When monoclinic VOF2 (Cc) is calculated with r2SCAN+rVV10, the unit cell volume (Z = 4) is 190.1 Å³.
We ran r2SCAN+rVV10 on monoclinic K2PrSmS4 (P2/m) and found that its cell volume V is 218.2 Å³ and its number of atoms in the cell is 8.
When tetragonal Ti3RuIr2 (P4/mmm) is calculated with r²SCAN, the unit-cell volume (6 atoms) is 88.44 Å³.
We ran r²SCAN on tetragonal AuCuHgSnS4 (I-4) and found that its cell volume is 363.6 Å³ and its number of formula units Z is 2.